Formula, Symmetry, Functional, Unit-cell volume (Z = 2) [Å³]
SmCo2Si2, No. 139, r2SCAN meta-GGA, 149.0